First-principles data

ThCr2Si2-type KNi2Se2 / r2SCAN with spin–orbit coupling / total spin magnetisation (μ₀M_spin): 0.27 T
Sm2O2(CN2) in P-3m1, hole self-trapping / r²SCAN / E_trap: 0.39 eV / energy level above the valence band maximum: 1.02 eV / structural distortion energy ΔE_dist: 0.63 eV
Sr2SeTe in P4/mmm / r²SCAN / wavenumber of the lowest-lying optical phonon at the Brillouin zone centre (negative if imaginary): 56.73 1/cm / isotropic average of the lattice thermal conductivity tensor at room temperature: 5.429 W m-1 K-1 / basal-plane (⊥ c) lattice thermal conductivity at room temperature: 5.689 W m-1 K-1 / lattice thermal conductivity in the c direction at room temperature: 4.910 W m-1 K-1 / mean phonon thermal conductivity κph at room temperature, excluding phonon-isotope scattering: 5.555 W m-1 K-1
Ba3ZnRu2O9 in P-3m1 / r²SCAN / energy offset ΔE to the next same-spin valence band: 0.02 eV
Ca5MgTe6 in C2/m, La on Ca's site, site 2a at 0 0 0, in the growth that favours it most / r2SCAN+rVV10 with HSE06 band edges / charge-state +1 formation energy (EF at the VB maximum): -1.53 eV / charge-state -1 formation energy (EF at the VB maximum): 3.31 eV / charge-state -2 formation energy (EF at the VB maximum): 6.21 eV
bismuth oxyselenide (Bi2O2Se) in I4/mmm, +1% (100) biaxial strain / LDA / wavenumber of the lowest-lying optical phonon at the Brillouin zone centre (negative if imaginary): 23.44 1/cm
MgAg2SnS4 in P-42m / PET-OMat-S (machine-learned potential) / wavenumber of the lowest-lying optical phonon at the Brillouin zone centre (negative if imaginary): 25.78 1/cm
Zr2GaAl5 in Pbam / r²SCAN / magnitude of the Ga quadrupole coupling constant: 26.3 MHz / highest nuclear quadrupole resonance frequency of gallium: 13.2 MHz
Ca3BPO3 in P6_3/mmc, aluminum at the boron position, 1/6 substitution / r2SCAN+rVV10 / substitution energy: 1.68 eV
Ba3CaSn2 in Ibam / r²SCAN / calculated minimum direct energy gap: 0.31 eV / calculated Eg (with SOC): 0.24 eV
ThRhSb in F-43m, at 300 K / r2SCAN+rVV10 / phonon thermal conductivity (κph): 4.2 W m-1 K-1 / lattice thermal conductivity κl in the absence of isotopic disorder: 4.2 W m-1 K-1 / lattice thermal conductivity of a polycrystal with 100 nm grains: 3.2 W m-1 K-1 / lattice thermal diffusivity: 2.6 mm²/s / constant-volume heat capacity: 1.62 MJ/(m³ K) / Cv-weighted anharmonic phonon linewidth as % of frequency: 1.5
amorphous Ta0.52Ge0.48O2.26 / r2SCAN+rVV10 (remark: a learned potential made the glass) / amorphous limit of thermal conductivity (Cahill–Pohl) at room temperature: 0.74 W m-1 K-1 / high-temperature amorphous limit of thermal conductivity (Cahill–Pohl): 0.79 W m-1 K-1 / P-wave velocity VP: 3.93 km/s / shear wave velocity: 2.26 km/s
Mg2IrAg in P4/mmm / r²SCAN / Mg–Ag nearest-neighbor distance: 2.75 Å / Mg–Ir nearest-neighbor distance: 2.75 Å
TiRhAs in F-43m / mBEEF / hole effective mass mh* harmonically averaged over directions: 0.558 m_e
BaCa6V4O17 in R-3m / r²SCAN / valence-band Fröhlich constant: 19.8 / ⟨ħω_LO⟩: 42 meV
CoFeCl4 in P-42c / r2SCAN+U+rVV10 / 3d orbital population per Co atom (occupied states): 7.2 / normalized first moment of the occupied Co 3d projected density of states about the VBM: -3.73 eV / 3d orbital population per Fe atom (occupied states): 6.2 / normalized first moment of the occupied Fe 3d projected density of states about the VBM: -3.71 eV / 3p orbital population per Cl atom (occupied states): 5.6 / normalized first moment of the occupied Cl 3p projected density of states about the VBM: -2.89 eV
Ge2BrF3 in P2_12_12_1 / HSE06 / calculated minimum direct energy gap: 4.47 eV / calculated Eg (with SOC): 4.43 eV
Sr5Cr3F19 in P1 / r2SCAN+U / modulus of elasticity in shear: 22.6 GPa / elastic modulus (E): 59.5 GPa / Poisson ratio: 0.32 / density: 4.29 g/cc / K: 53.9 GPa / universal anisotropy index A^U: 2.2
CsRb2AuPb3Sn in Pmn21 / r2SCAN+rVV10 / V/N: 40.2 Å3/atom
amorphous ZrO2, P on Zr's site, mean over sites / r²SCAN (remark: the same calculation in HSE06 failed its lab check; a learned potential made the glass) / trap level Et − Ev (+/0): 3.68 eV / trap level Et − Ev (0/-): 2.29 eV / trap level Et − Ev (+/-): 2.98 eV
K2SrBe2F8 in R-3m / r²SCAN / 3p orbital population per K atom (occupied states): 6.0 / normalized first moment of the occupied K 3p projected density of states about the VBM: -9.06 eV / 2p orbital population per F atom (occupied states): 5.7 / normalized first moment of the occupied F 2p projected density of states about the VBM: -1.22 eV
K2Tl3Cl5 in C2/m / r2SCAN+rVV10 / normalized first moment of the occupied Cl 3p projected density of states about the VBM: -1.64 eV
GaN (000-1) covered by TaRh3 / r2SCAN with HSE06 band edges (remark: this method failed its lab check) / electron barrier height: 1.24 eV / hole barrier height: 1.91 eV
Y3Ni7B2 in R-3m / r²SCAN / electronic density of states at the Fermi level N(EF): 0.59 per eV per atom